r2SCAN+rVV10 with HSE06 band edges run on ZnAlSbTe (space group #160), carbon on the antimony site (C_Sb), at the defect's most favorable μ limit finished: energy of defect formation with the Fermi level at the gap centre = 1.53 eV
r2SCAN+D3(BJ) run on SrCu3Si2 (space group P63/mmc), (10-10) surface, 10.4 Å film finished: electron work function = 4.07 eV
HSE06+SOC run on tungsten sulfoselenide (WSeS) (space group #187), electrons finished: S at carrier concentration 1e+18 cm⁻³ and T = 600 K = -558 uV/K, S at carrier concentration 1e+19 cm⁻³ and T = 600 K = -360 uV/K, S at carrier concentration 1e+20 cm⁻³ and T = 600 K = -166 uV/K, S at carrier concentration 1e+21 cm⁻³ and T = 600 K = -65 uV/K
r2SCAN with HSE06 band edges run on Sr7GeN6 (space group Pbcn), Ge on N's site, site 8d at 0.04 0.4 0.36 (remark: further charges may be stable) finished: (+3/+2) thermodynamic transition level above the valence band edge = 0.36 eV, (+3/+2) thermodynamic transition level below the conduction band edge = 1.79 eV, (0/-1) thermodynamic transition level above the valence band edge = 1.50 eV, (0/-1) thermodynamic transition level below the conduction band edge = 0.65 eV
r2SCAN meta-GGA run on CaCu3Sn4O12 (space group Im-3) finished: calcium phonon band centre = 156 cm⁻¹, copper phonon band centre = 213 cm⁻¹, tin phonon band centre = 216 cm⁻¹, oxygen phonon band centre = 445 cm⁻¹
r2SCAN meta-GGA run on Zr3Ti2Ni3 (space group #193) finished: Ti quadrupolar coupling constant CQ (absolute value) = 30.7 MHz, maximum titanium nuclear quadrupole resonance (NQR) frequency = 6.57 MHz, main component Vzz of the EFG tensor at Ni = 1.79 ×10²¹ V/m², electric field gradient asymmetry η at the nickel nucleus = 0.73, Ni quadrupolar coupling constant CQ (absolute value) = 7.02 MHz, maximum nickel nuclear quadrupole resonance (NQR) frequency = 3.81 MHz
vdW-DF-cx run on CsBrF2 (space group R-3m) (remark: doubtful) finished: harmonic mean of the directional hole effective masses = 3.550 mₑ
r2SCAN+U run on CsFeTi2O6 (space group C2/c) finished: ΔE to next VB (same spin) = 0.00 eV
r2SCAN meta-GGA run on YNiBC (space group #129) finished: highest phonon energy ħω_max = 140 meV
r2SCAN+rVV10 run on H2SeBr6 (space group #15) finished: E_hull = 21 meV atom⁻¹, E_coh = 1.99 eV/atom, crystal density = 3.82 g/cc
HSE06 hybrid DFT run on ZnB2S4 (space group #82) finished: calculated band gap = 3.70 eV
r2SCAN meta-GGA run on Ba2Zn2AsPO (space group #8) finished: E_hull = 37 meV atom⁻¹, E_coh = 3.70 eV/atom, crystal density = 5.65 g/cc
strained cells' levels (r2SCAN, without spin-orbit coupling) run on HgAsP (space group #92), temperature: 600, bands: hse06, carriers: holes, doping: 19 finished: deformation potential constant for holes = 2.1 eV
r2SCAN meta-GGA run on YZr5N4 (space group #12) finished: dNN(Zr–N) = 2.24 Å, dNN(Y–N) = 2.34 Å
r2SCAN meta-GGA run on Li3Cu2O4 (space group #12) finished: 11 component of the elastic stiffness tensor in Voigt notation = 163 GPa, 12 component of the elastic stiffness tensor in Voigt notation = 75.1 GPa, 13 component of the elastic stiffness tensor in Voigt notation = 46.1 GPa, 22 component of the elastic stiffness tensor in Voigt notation = 335 GPa, 23 component of the elastic stiffness tensor in Voigt notation = 49.9 GPa, 33 component of the elastic stiffness tensor in Voigt notation = 75.8 GPa
r2SCAN meta-GGA run on cobalt monogermanide (CoGe) (space group #194) finished: Co 3d projected DOS at the Fermi level (states/eV per Co atom) = 0.76, Ge 4s projected DOS at the Fermi level (states/eV per Ge atom) = 0.038, Ge 4p projected DOS at the Fermi level (states/eV per Ge atom) = 0.23
HSE06 hybrid DFT run on corundum-type indium sulfide, [11-20]–[1-100] shear strain: +1.8% finished: calculated min. direct gap = 1.687 eV, harmonic mean of the directional hole effective masses = 0.646 mₑ, strain energy per atom = 0.632 meV atom⁻¹, tangential stress = 0.508 GPa; vs expt.: unstrained In2S3 (β, I41/amd): smallest direct gap = 2.03 eV (300 K, optical)
HSEsol+SOC run on ordered Cd0.75Hg0.25S0.5Se0.5 (space group #25) finished: mean atomic volume = 26.2 Å³/atom
DD-RSH-CAM run on Ba2UNiO6 (space group #225) finished: calculated widest gap in the density of states around EF = 4.195 eV, calculated ε(lowest unoccupied) − ε(highest occupied) = 4.195 eV, largest on-site spin moment = 1.812 μB
r2SCAN meta-GGA run on Li3Ca2SbO6 (space group #12) finished: E_f = -2.42 eV/atom
r2SCAN+rVV10 with HSE06 band edges run on P-3m1 HfS2(0001) on P-4m2 CdZnTe2(112) [zincblende (110)] finished: valence band discontinuity ΔEv (positive if higher in HfS2) = -1.32 eV, conduction band discontinuity ΔEc (positive if higher in HfS2) = -1.00 eV
r2SCAN+rVV10 run on Sb2Te2S (space group #166), temp. 300 K finished: lattice thermal conductivity κL of an individual 100 nm crystallite along the a axis = 1.7 W/(m·K), grain-interior phonon thermal conductivity parallel to b at 100 nm grain size = 1.7 W/(m·K), intragrain lattice thermal conductivity along c for a grain size of 100 nm = 0.32 W/(m·K)
r2SCAN+rVV10 run on C14H8CuN8 (space group #9) finished: 46 component of the elastic stiffness tensor in Voigt notation = 0.3 GPa
r2SCAN meta-GGA run on InBO2 (space group #76) finished: bulk-to-shear modulus ratio = 1.57, longitudinal elastic wave velocity (vl) = 3.13 km s⁻¹, shear wave velocity = 1.84 km s⁻¹, average sound velocity = 2.04 km s⁻¹, ΘD = 245 K, minimum lattice thermal conductivity κ_min = 0.62 W/(m·K)